DFT results

Task: estimate the DFT-r2SCAN result for Mg7Pt8Zn2Ge8 (space group R3m, no. 160).
Answer: conventional cell volume (hexagonal axes, Z = 3) 1341 Å³ and volume per atom 17.88 Å³

Q: What does DFT-r2SCAN give for Cu (space group Fm-3m)?
A: The cell volume is 45.91 Å³ and the number of atoms in the cell is 4.

Q: What does DFT-r2SCAN give for LiMgCoNiGe2 (space group Pmm2, no. 25)?
A: The unit-cell volume (6 atoms) is 91.74 Å³ and the volume per atom is 15.29 Å³.

Q: What does DFT-HSE06 give for Li10SiP2S12 (space group P1)?
A: The volume of the unit cell (Z = 2) is 977.0 Å³.

Q: What does DFT-r2SCAN give for Ta4AuC3 (space group P6_3/mmc, no. 194)?
A: The cell volume V is 206.9 Å³ and the number of atoms in the cell is 16.

Q: What does rSCAN give for NbVC (space group P4/nmm, no. 129)?
A: The unit cell volume is 73.66 Å³, the number of formula units Z is 2 and the volume per atom is 12.28 Å³.

Task: estimate the DFT-HSE06 result for ZnSiAsSb (space group Cc, no. 9).
Answer: cell volume V (16 atoms) 391.5 Å³

Task: estimate the r2SCAN+rVV10 result for MgNiGe3As4 (space group P3m1, no. 156).
Answer: cell volume 188.6 Å³ and number of atoms in the cell 9

Q: What does DFT-PBE give for zinc blende InSb (space group F-43m, no. 216)?
A: The unit cell volume (Z = 4) is 295.9 Å³.

Task: estimate the DFT-r2SCAN result for ZrIn2Ga (space group P4/mmm).
Answer: unit cell volume (Z = 1) 82.69 Å³

Q: What does DFT-r2SCAN give for ZrIrSb (space group F-43m)?
A: The unit cell volume is 253.6 Å³ and the number of atoms in the cell is 12.

Task: estimate the PET-OMat-S+D3(BJ) (machine-learned potential) result for BaSO3 (space group P2_1/m, no. 11).
Answer: conventional cell volume 165.7 Å³ and number of atoms in the cell 10

Task: estimate the DFT-r2SCAN result for YCoAl5 (space group P4/mmm, no. 123).
Answer: volume of the conventional unit cell 119.4 Å³ and number of formula units Z 1

Task: estimate the DFT-PBEsol result for ZrTaW2C4 (space group C2/m, no. 12).
Answer: volume of the unit cell (Z = 2) 175.0 Å³

Task: estimate the PET-MAD-S 1.6 (machine-learned potential) result for HfNbSi4C6 (space group Cm, no. 8).
Answer: cell volume 281.5 Å³, number of atoms in the cell 24 and volume per atom 11.73 Å³

Q: What does PET-OMAD-S (machine-learned potential) give for rutile-type SiO2?
A: The unit cell volume (6 atoms) is 47.18 Å³.

Q: What does DFT (LDA) give for Sc2AsI2 (space group P-3m1, no. 164)?
A: The conventional cell volume is 129.1 Å³ and the number of formula units Z is 1.

Q: What does r2SCAN+rVV10 give for kesterite Cu2ZnSiS4?
A: The conventional cell volume (16 atoms) is 283.4 Å³.

Task: estimate the DFT-r2SCAN result for TaW7 (space group P4/mmm).
Answer: unit cell volume 129.0 Å³, number of formula units Z 1 and volume per atom 16.12 Å³

Q: What does DFT-r2SCAN give for Ca3N2 (space group C2/m, no. 12)?
A: The unit cell volume (30 atoms) is 513.6 Å³.

Q: What does DFT-r2SCAN give for MnNi2Mg3 (space group P4/mmm, no. 123) (remark: not the ground state)?
A: The cell volume (6 atoms) is 91.91 Å³.

Q: What does DFT-PBE give for RuCoNiAl3 (space group P3m1, no. 156)?
A: The volume of the unit cell is 74.69 Å³, the number of atoms in the cell is 6 and the volume per atom is 12.45 Å³.

Q: What does DFT-r2SCAN give for Zn2GaTaN4 (space group I-42m, no. 121)?
A: The conventional cell volume is 194.9 Å³, the number of atoms in the cell is 16 and the volume per atom is 12.18 Å³.

Q: What does DFT-r2SCAN give for NaPd3B (space group P6/mmm, no. 191)?
A: The volume of the unit cell is 147.3 Å³ and the number of atoms in the cell is 10.